| formula | symmetry | system | method | result |
|---|---|---|---|---|
| ScCsSe2O8 | P-3m1, #164 | - | PBEsol | electron effective mass 0.63 electron masses |
| 4H-zinc sulfide | - | +1.6% uniaxial strain along [0001] | PBEsol | energy relative to the unstrained cell 1.747 meV/atom; uniaxial stress, positive in tension 1.960 GPa |